Simulation summary

DFT-r2SCAN run on Ti₄Mn₃Rh in Pmmm finished: electrons per atom (filled shells, Ti 3d) = 2.9, band centre from the Fermi level (filled shells, Ti 3d) = -1.92 eV, electrons per atom (filled shells, Mn 3d) = 6.0, band centre from the Fermi level (filled shells, Mn 3d) = -1.68 eV, electrons per atom (filled shells, Rh 4d) = 8.3, band centre from the Fermi level (filled shells, Rh 4d) = -3.58 eV
DFT-r2SCAN run on KLi₂TlF₆ in R3 finished: electrons per atom (filled shells, K 3p) = 6.0, band centre from the valence band top (filled shells, K 3p) = -8.97 eV, electrons per atom (filled shells, Tl 6s) = 0.7, band centre from the valence band top (filled shells, Tl 6s) = -4.30 eV, electrons per atom (filled shells, Tl 6p) = 0.5, band centre from the valence band top (filled shells, Tl 6p) = -2.17 eV
r2SCAN+rVV10 run on Sn₂GeTe₃ in Immm finished: electrons per atom (filled shells, Sn 5s) = 1.9, band centre from the Fermi level (filled shells, Sn 5s) = -6.66 eV, electrons per atom (filled shells, Sn 5p) = 2.0, electrons per atom (filled shells, Ge 4s) = 1.9, band centre from the Fermi level (filled shells, Ge 4s) = -7.90 eV, electrons per atom (filled shells, Ge 4p) = 2.1
r2SCAN+rVV10 run on C₁₆H₁₄N₆O in P1̄ finished: electrons per atom (filled shells, C 2p) = 2.8, band centre from the valence band top (filled shells, C 2p) = -4.94 eV, electrons per atom (filled shells, H 1s) = 0.7, band centre from the valence band top (filled shells, H 1s) = -6.50 eV, electrons per atom (filled shells, O 2p) = 4.7, band centre from the valence band top (filled shells, O 2p) = -4.62 eV
DFT-r2SCAN run on CaMgPd₂Ga₂ in P3̄m1 finished: electrons per atom (filled shells, Pd 4d) = 9.4, band centre from the Fermi level (filled shells, Pd 4d) = -3.37 eV, electrons per atom (filled shells, Ga 4s) = 1.4, band centre from the Fermi level (filled shells, Ga 4s) = -6.37 eV, electrons per atom (filled shells, Ga 4p) = 2.6, band centre from the Fermi level (filled shells, Ga 4p) = -2.54 eV
r2SCAN+rVV10 run on In₂SnTe₄ in P4̄2m finished: electrons per atom (filled shells, Te 5s) = 1.7, band centre from the valence band top (filled shells, Te 5s) = -11.60 eV, electrons per atom (filled shells, Te 5p) = 4.3, band centre from the valence band top (filled shells, Te 5p) = -3.02 eV
DFT-r2SCAN run on Co2NiPtN in P4/mmm finished: electrons per atom (filled shells, Co 3d) = 7.5, band centre from the Fermi level (filled shells, Co 3d) = -2.91 eV, electrons per atom (filled shells, Ni 3d) = 8.7, band centre from the Fermi level (filled shells, Ni 3d) = -2.28 eV, electrons per atom (filled shells, Pt 5d) = 9.2, band centre from the Fermi level (filled shells, Pt 5d) = -3.16 eV
r2SCAN+rVV10 run on Na2TlInSe4 in I-4 finished: electrons per atom (filled shells, Tl 6s) = 1.2, band centre from the valence band top (filled shells, Tl 6s) = -6.11 eV, electrons per atom (filled shells, Tl 6p) = 1.5, electrons per atom (filled shells, In 5s) = 1.0, band centre from the valence band top (filled shells, In 5s) = -5.65 eV, electrons per atom (filled shells, In 5p) = 1.6
DFT-r2SCAN run on YScAs₂ in P4/mmm finished: electrons per atom (filled shells, Y 4d) = 2.0, electrons per atom (filled shells, Sc 3d) = 1.7, band centre from the Fermi level (filled shells, Sc 3d) = -2.26 eV, electrons per atom (filled shells, As 4s) = 1.6, band centre from the Fermi level (filled shells, As 4s) = -10.50 eV, electrons per atom (filled shells, As 4p) = 4.0
r2SCAN+rVV10 run on Cs₂LiGaP₂ in Ibam finished: electrons per atom (filled shells, Cs 5p) = 5.9, band centre from the valence band top (filled shells, Cs 5p) = -9.51 eV, electrons per atom (filled shells, Ga 4s) = 1.0, band centre from the valence band top (filled shells, Ga 4s) = -6.57 eV, electrons per atom (filled shells, Ga 4p) = 1.9, electrons per atom (filled shells, P 3p) = 4.4
r2SCAN+rVV10 run on K₂PuAl₂Sb₄ in C2/m finished: electrons per atom (filled shells, K 3p) = 6.0, band centre from the valence band top (filled shells, K 3p) = -14.51 eV, electrons per atom (filled shells, Pu 6d) = 2.4, electrons per atom (filled shells, Pu 5f) = 5.3, band centre from the valence band top (filled shells, Pu 5f) = -1.07 eV, electrons per atom (filled shells, Al 3p) = 1.9
DFT-r2SCAN run on Sr₂Pt₄SnGe₃ in P4̄m2 finished: electrons per atom (filled shells, Pt 5d) = 9.1, band centre from the Fermi level (filled shells, Pt 5d) = -3.64 eV, electrons per atom (filled shells, Sn 5s) = 1.5, band centre from the Fermi level (filled shells, Sn 5s) = -7.83 eV, electrons per atom (filled shells, Sn 5p) = 2.8, band centre from the Fermi level (filled shells, Sn 5p) = -3.53 eV
DFT-r2SCAN run on LaBi₅O₉ in Cm finished: electrons per atom (filled shells, La 5d) = 1.1, band centre from the valence band top (filled shells, La 5d) = -3.21 eV, electrons per atom (filled shells, La 4f) = 0.2, band centre from the valence band top (filled shells, La 4f) = -2.06 eV, electrons per atom (filled shells, Bi 6s) = 1.7, band centre from the valence band top (filled shells, Bi 6s) = -8.71 eV
DFT-r2SCAN run on Er2FeSi2 in C2/m finished: electrons per atom (filled shells, Er 5d) = 2.2, band centre from the Fermi level (filled shells, Er 5d) = -2.48 eV, electrons per atom (filled shells, Fe 3d) = 6.8, band centre from the Fermi level (filled shells, Fe 3d) = -2.40 eV, electrons per atom (filled shells, Si 3p) = 3.1, band centre from the Fermi level (filled shells, Si 3p) = -2.97 eV
r2SCAN+U run on Cr₂Ti₃V(PO₄)₆ in P1 finished: electrons per atom (filled shells, Cr 3d) = 4.3, band centre from the valence band top (filled shells, Cr 3d) = -2.02 eV, electrons per atom (filled shells, Ti 3d) = 1.9, band centre from the valence band top (filled shells, Ti 3d) = -5.61 eV, electrons per atom (filled shells, V 3d) = 3.0, band centre from the valence band top (filled shells, V 3d) = -3.13 eV
DFT-r2SCAN run on BaSc₂As₂O in P4/mmm finished: electrons per atom (filled shells, Ba 5p) = 6.0, band centre from the Fermi level (filled shells, Ba 5p) = -13.89 eV, electrons per atom (filled shells, Sc 3d) = 1.6, band centre from the Fermi level (filled shells, Sc 3d) = -3.27 eV, electrons per atom (filled shells, As 4s) = 1.7, band centre from the Fermi level (filled shells, As 4s) = -10.36 eV